First-principles data

Sm18Si4As17 (P3m1, no. 156) by r²SCAN => formation energy -1.61 eV per atom
Sr2YPt4Zn3 (P-4m2) by r²SCAN => formation energy -0.82 eV per atom
Sn3Ge2Si7 (Cm, no. 8) by PBEsol => formation energy 0.10 eV per atom
LaY2C3O9F3 (Amm2, no. 38) by r²SCAN => formation energy -2.91 eV per atom